First-principles data

GaAlBN3 in P1, no. 1
functional: r2SCAN meta-GGA
unit-cell volume (78 atoms): 780.0 Å³

BaPdRuSi2 in I-4m2
functional: rSCAN
volume of the unit cell (Z = 2): 209.3 Å³

VRuGe in P-6m2
functional: DFT-LDA
volume of the conventional unit cell: 40.37 Å³
number of formula units Z: 1

Al2PAs in P-4m2, no. 115
functional: PET-OMAD-S (machine-learned potential)
unit cell volume (4 atoms): 86.49 Å³

Ti3NbZn2 in P4/mmm, no. 123
functional: PET-OMat-S (machine-learned potential)
unit cell volume (Z = 1): 98.32 Å³
volume per atom: 16.39 Å³

Ag2CdSnTeSe3 in Cm, no. 8
functional: r²SCAN+rVV10
cell volume (Z = 2): 461.6 Å³
volume per atom: 28.85 Å³

Na4Ga3Ge in Pmm2, no. 25
functional: DFT (PBEsol)
cell volume V (Z = 1): 207.7 Å³

Ca3MnGa3Ge2 in P-62m, no. 189
functional: DFT (PBEsol)
volume of the unit cell (9 atoms): 177.7 Å³

chromium monosulfide in P63/mmc, no. 194
functional: BLYP
remark: not the ground state; doubtful
unit cell volume: 67.74 Å³
number of formula units Z: 2
volume per atom: 16.94 Å³

R8 silicon in R-3, no. 148
functional: GFN1-xTB (tight binding)
cell volume (hexagonal axes): 477.3 Å³
number of atoms in the cell: 24

Ge9Sn5 in R3m, no. 160
functional: GFN1-xTB (tight binding)
volume of the unit cell (hexagonal axes, 42 atoms): 1141 Å³

V4C3 in Cmmm, no. 65
functional: r2SCAN meta-GGA
unit cell volume (14 atoms): 138.2 Å³

Pb2Se3 in C2/c, no. 15
functional: DFT (PBEsol)
unit-cell volume: 540.1 Å³
number of formula units Z: 4

YScMgCo in P4mm, no. 99
functional: r2SCAN meta-GGA
unit cell volume: 87.12 Å³
number of atoms in the cell: 4

YScAl2N4 in R-3m, no. 166
functional: DFT (PBEsol)
unit-cell volume (hexagonal axes, Z = 6): 504.8 Å³
volume per atom: 10.52 Å³

CdAlPS in R3m, no. 160
functional: HSE06 hybrid DFT
cell volume V (hexagonal axes, Z = 3): 270.2 Å³

Ba5Mg in C2/m, no. 12
functional: r2SCAN meta-GGA
unit-cell volume (12 atoms): 707.2 Å³

TlGaSSe in P63mc, no. 186
functional: r²SCAN+D3(BJ)-ATM
cell volume (8 atoms): 207.3 Å³

KNN in Amm2, no. 38
functional: SevenNet-l3i5 (machine-learned potential)
cell volume V (20 atoms): 267.6 Å³

Rb3SeS2 in P-62m
functional: r²SCAN+rVV10
cell volume: 423.6 Å³
number of atoms in the cell: 12

Cu2ZnSnS4 in I-42m
functional: revPBE+D3(BJ)
cell volume: 309.2 Å³
number of atoms in the cell: 16

CdGa2AsPO7 in R3, no. 146
functional: HSE06 hybrid DFT
conventional cell volume (hexagonal axes, Z = 3): 529.3 Å³

SrAl3Ga in Cmme
functional: PET-OMat-S (machine-learned potential)
unit-cell volume (20 atoms): 445.8 Å³
volume per atom: 22.29 Å³

CaHf3N4 in P63/mmc
functional: r2SCAN meta-GGA
unit cell volume: 195.8 Å³
number of atoms in the cell: 16
volume per atom: 12.24 Å³

Ca2CuO3 in Immm
functional: DFT (PBEsol)
cell volume V (12 atoms): 147.3 Å³

ZrSc2Fe3Pt6 in C2/m, no. 12
functional: PET-OMat-S (machine-learned potential)
conventional cell volume: 372.5 Å³
number of formula units Z: 2

PbOsPAs in P3m1, no. 156
functional: r2SCAN meta-GGA
unit-cell volume (4 atoms): 99.32 Å³
volume per atom: 24.83 Å³

face-centered cubic nickel
functional: DFT (PBEsol)
cell volume V (4 atoms): 41.49 Å³
volume per atom: 10.37 Å³

CsMn4P3 in P4/mmm, no. 123
functional: r2SCAN meta-GGA
volume of the conventional unit cell (8 atoms): 172.2 Å³
volume per atom: 21.52 Å³

Li2InAlSe4 in I-4, no. 82
functional: WC
cell volume: 394.8 Å³
number of formula units Z: 2

HfAlN in P4/nmm, no. 129
functional: r²SCAN+rVV10
unit cell volume: 79.02 Å³
number of formula units Z: 2

beta-quartz germania in P6222, no. 180
functional: DFT-LDA
cell volume (9 atoms): 140.5 Å³